Simulation summary

La3NiRh2In2Sn (Amm2) / r2SCAN / rigidity modulus 31.3 GPa / E 84.0 GPa / Poisson's ratio ν 0.34 / mass density 8.35 g/cc / inverse volume compressibility 88.8 GPa / universal elastic anisotropy (AU) 0.25
(110) intermetallic Mn4FePtNi4 surface (P4mm, No. 99), thickness t = 4.1 Å / r2SCAN / E_vac − EF 4.39 eV
SiO2 (C2, No. 5) / PBEsol / frequency of the lowest Γ-point optical mode (negative values denote imaginary frequencies) 34.79 1/cm
CsAgCdF6 (cesium silver cadmium fluoride) (Imma, No. 74) / HSE06 / calculated energy gap 2.54 eV
intermetallic Ti2Ni2Zn (P4/mbm, No. 127) / r2SCAN / per-atom electron population of the occupied Ti(3d) states 3.1 / titanium 3d band centre (filled states only, Fermi level at zero) -2.06 eV / per-atom electron population of the occupied Ni(3d) states 8.8 / nickel 3d band centre (filled states only, Fermi level at zero) -2.54 eV / per-atom electron population of the occupied Zn(3d) states 9.9 / zinc 3d band centre (filled states only, Fermi level at zero) -7.11 eV
intermetallic HfFeRhAl (F-43m, No. 216) / r2SCAN / bulk modulus B0 176 GPa
intermetallic MoNi14Pt (Amm2, No. 38) / r2SCAN / Mo-site Vzz 2.78 ×10²¹ V/m² / magnitude of the Mo quadrupole coupling constant 1.48 MHz / highest zero-field quadrupole resonance frequency of the Mo nuclei 0.431 MHz
intermetallic Sc3Sn5 (Fddd, No. 70) / r2SCAN / R at λ = 450 nm 53 % / R at λ = 550 nm 56 % / R at λ = 633 nm 57 % / R at λ = 650 nm 57 %
(110) intermetallic MoAl surface (Fd-3m, No. 227), thickness t = 8.7 Å / r2SCAN / calculated energy gap 0.00 eV
strontiofluorite (SrF2) / r2SCAN / ε∞ 2.16 / lattice contribution to the static dielectric constant 4.48 / optical refractive index 1.47 / birefringence δ 0.000 / electronic zero-frequency reflectivity R(0) 0.036 / electronic dipole polarizability 3.23 Å³ per formula unit [experimental value: electronic permittivity 2.07 (fluorite), refractive index 1.459 (at 300 nm)]
CaHfNi4Si4 (calcium hafnium nickel silicide) (P4/mmm, No. 123) / r2SCAN / Ca-site Vzz -0.44 ×10²¹ V/m² / Ca quadrupolar asymmetry parameter ηQ 0.00 / magnitude of the Ca quadrupole coupling constant 0.430 MHz / highest zero-field quadrupole resonance frequency of the Ca nuclei 0.092 MHz / Hf-site Vzz -3.14 ×10²¹ V/m² / Hf quadrupolar asymmetry parameter ηQ 0.00
CaFe2O4-type NaMn2O4 / r2SCAN+U / bulk modulus B0 119 GPa
Rb2AuO2 (rubidium gold oxide) (I4/mmm, No. 139) / r2SCAN+rVV10 / rigidity modulus 13.2 GPa / E 34.8 GPa / Poisson's ratio ν 0.32 / mass density 5.76 g/cc / inverse volume compressibility 31.0 GPa / universal elastic anisotropy (AU) 1.3
CaRh2GeP (I4mm, No. 107), same cell size and shape as BaRh2GeP / PBEsol / out-of-plane (c-axis) ρλ product 26.78 10⁻¹⁶ Ω m²
C6H6AgClO4 (Cmcm, No. 63) / r2SCAN+rVV10 / energy offset between the first and second valence bands 0.00 eV
CsPb(CO3)F (P-6m2, No. 187) / HSE06 / ε∞ 3.02 / optical refractive index 1.74 / birefringence δ 0.130 / electronic zero-frequency reflectivity R(0) 0.073 / electronic dipole polarizability 12.2 Å³ per formula unit
Ag4Cd2SnGeS8 (Pm, No. 6), under 3 GPa pressure / BEEF-vdW / directionally averaged hole effective mass (harmonic mean) 0.414 m_0
Lu2ZnO4 (lutetium zinc oxide) (P-3m1, No. 164) / r2SCAN / magnetic moment per atom 0.00 Bohr magnetons per atom
CuMgF4 (copper magnesium fluoride) (I4/mcm, No. 140) / r2SCAN / in-plane (ab) hole effective mass 14 m_0
Ba6Bi3As (barium bismuth arsenide) (P2_1/c, No. 14) / r2SCAN+rVV10 / ΔEf -1.16 eV per atom
ScGaO3 (scandium gallium oxide) (R3c, No. 161) / G0W0 with spin-orbit coupling / calculated energy gap 6.23 eV
intermetallic MgPd2Al3 (P6/mmm, No. 191) / r2SCAN / bulk modulus B0 116 GPa
K3CaF6 (P21/c) / r2SCAN / density of states at the Fermi level 1.03 per eV per atom
TaS2 (tantalum sulfide), 2D sheet, -2.4% in-plane uniaxial strain perpendicular to the shortest lattice vector / LDA / density of states within about 0.2 eV of the Fermi energy 0.772 states/eV per atom